As3La2Pd6 (space group P-62m, #189); r2SCAN meta-GGA; formation energy -0.91 eV per atom
Ge3MgRh4Sr2 (space group P-4m2, #115); r2SCAN meta-GGA; average atomic basin volume of strontium from Bader analysis 17.5 Å^3; average atomic basin volume of magnesium from Bader analysis 6.1 Å^3; average atomic basin volume of rhodium from Bader analysis 23.2 Å^3; average atomic basin volume of germanium from Bader analysis 18.5 Å^3
Cu2GeO3 (space group Imm2, #44); r2SCAN + SOC (remark: The undoped crystal's own electrons and holes change the coefficient by 10 μV/K or more up to 10²⁰ per cm³ at 300 K, up to 10²¹ at 600 K and up to 10²¹ at 900 K, and the second set's often at heavier doping and lower temperature too. Those values, of which some even have their sign reversed, hang on the gap, and on giving electrons and holes the same relaxation time. r2SCAN can close a real gap. HSE06 gives these bands a gap of 1.30 eV); conductivity-to-relaxation-time ratio (undoped, a direction, 300 K) 2.6 ×10¹⁸ per Ω m s; conductivity-to-relaxation-time ratio (undoped, a direction, 600 K) 6.3 ×10¹⁸ per Ω m s; conductivity-to-relaxation-time ratio (undoped, a direction, 900 K) 11 ×10¹⁸ per Ω m s; ratio of b-axis electrical conductivity to relaxation time at room temperature without doping 1.2 ×10¹⁸ per Ω m s; ratio of b-axis electrical conductivity to relaxation time at 600 K without doping 3.4 ×10¹⁸ per Ω m s; ratio of b-axis electrical conductivity to relaxation time at 900 K without doping 6.6 ×10¹⁸ per Ω m s
Ni3CuAl3 (space group R3m); PBEsol+DMFT; largest lasting magnetic moment of any d shell in the paramagnetic regime 0.340 μB; largest instantaneous d-shell moment m_inst 1.030 μB; effective mass enhancement 1.696
IrCd2Sn2 (space group Aea2), 1 + 1 superlattice; DFT (PBEsol); mean Cd–neighbor distance (9 nearest neighbors) 3.109 angstrom
C12H17ClN4O (space group P-1, #2); r2SCAN+rVV10; E(VB) − E(VB−1) 0.04 eV
tantalum pentoxide (space group Cmcm, #63), temperature: 300 K; r2SCAN meta-GGA; κph ∥ a 12 W m-1 K-1; lattice thermal conductivity along the b axis 4.7 W m-1 K-1; κph ∥ c 4.5 W m-1 K-1 [expt.: Ta2O5 (phase not stated): thermal conductivity 0.2 W/(m K) (thin film coating, photothermal displacement), thermal conductivity 0.12 W/(m K) (cross-plane, 0.5-2.0 um sputtered film on silicon)]
KTiTe2 (space group R-3m), double counting: fixed, bands: pbesol, kelvin: 600; PBEsol+DMFT at 600 K with a fixed double counting, paramagnetic; paramagnetic DMFT band gap 0.0 eV; effective mass enhancement from dynamical mean-field theory 1.95; electronic specific heat coefficient γ per formula unit from dynamical mean-field theory 29.8 mJ/(mol K²); largest long-lived local moment along one axis in paramagnetic DMFT 0.81 μB; largest unscreened (instantaneous) local moment along one axis within DMFT 1.66 μB
SrVNO2 (space group P4mm); DFT (PBEsol) (remark: doubtful); conduction-band effective mass 0.54 m_e
anti-CdI2-type tantalum hemicarbide; r2SCAN meta-GGA; average linear thermal expansion coefficient at room temperature 4.4 ppm/K; mean αL (300–1000 K) 5.0 ppm/K; direction-averaged linear thermal expansivity at room temperature from a full quasi-harmonic calculation 4.4 ppm/K; average Gruneisen parameter at room temperature 1.47; thermal pressure coefficient γV at room temperature 3.5 MPa/K; zero-point volume expansion 0.35 % of volume [expt.: linear thermal expansion coefficient 7.8 10⁻⁶/K]
ZnCoSi2O6 (space group C2/c); HSE06 hybrid DFT; calculated band-gap energy 4.58 eV
β-barium orthotitanate, Sm on the Ba site (Sm_{Ba}), site multiplicity 4, Wyckoff letter e, coordinates 0.03 -0.0 0.3; HSE06 hybrid DFT; E_ZPL (hole capture, initial charge 0) 5.00 eV; lattice relaxation energy for hole capture by the 0 charge state 1.46 eV; average phonon energy for hole capture in charge state 0 51 meV; lower bound on the Huang–Rhys factor S for hole capture in charge state 0 28.6; classical barrier for nonradiative hole capture in charge state 0 2.14 eV; emission peak energy for radiative hole capture in charge state 0 3.54 eV
Ga2PSb (space group I-42d, #122); r2SCAN meta-GGA; maximum polar-mode LO frequency ωLO 368 cm^-1
strontium oxychloride (space group P63mc, #186); HSE06 hybrid DFT; calculated band-gap energy 6.18 eV
As2CsKMg2 (space group P4mm, #99), at the lattice parameters of CsKMg2P2; r2SCAN meta-GGA; calculated min. direct gap 1.844 eV
Cl6CoNaRu (space group C2, #5); r2SCAN+U; rms vibrational amplitude of Ru in the a direction at 298 K 0.100 angstrom; r.m.s. amplitude of vibration of ruthenium parallel to the b axis at 298 K 0.097 angstrom; rms thermal displacement of Ru atoms parallel to c at 298 K 0.124 angstrom; rms vibrational amplitude of Cl in the a direction at 298 K 0.134 angstrom; r.m.s. amplitude of vibration of chlorine parallel to the b axis at 298 K 0.129 angstrom; rms thermal displacement of Cl atoms parallel to c at 298 K 0.150 angstrom
BaCu2MgO8V2 (space group P-3, #147); r2SCAN meta-GGA; cell volume per atom 12.4 Å3/atom
CuAuF5 (space group C2/c); HSE06 hybrid DFT; maximum absolute local magnetic moment on Cu (atomic-sphere integration) 0.81 μB
Na3MnSn3Se8 (space group R-3m); r2SCAN+rVV10; net magnetic moment μ 0.00 μB per atom
Ag2C2O6Sr (space group P-3, #147); r2SCAN+rVV10 and r2SCAN; Fröhlich coupling constant α for electrons 2.94; polaron binding energy for electrons 126 meV; m*_pol (electron) 1.2 m_e; Fröhlich coupling constant α for holes 7.35; effective longitudinal optical phonon frequency 42 meV
Au3Ga (space group Pnma, #62); SCAN+rVV10; DOS near EF (about ±0.4 eV) 0.236 states/eV per atom
AgF5Fe2O (space group Pmma, #51); r2SCAN+U; calculated density 4.78 g/cm3; E_hull (compound itself excluded from the hull) 27 meV atom⁻¹
N5Nb4 (space group I4/m, #87); r2SCAN+DMFT at 600 K (remark: with mostly assumed scattering); paramagnetic DMFT electronic thermal conductivity at 600 K 46.7 W m-1 K-1
MoCrCoIr (space group Pmmm); r2SCAN meta-GGA; ε2 at 3 eV excluding the intraband (Drude) term 28; ε2 at 5 eV excluding the intraband (Drude) term 9.0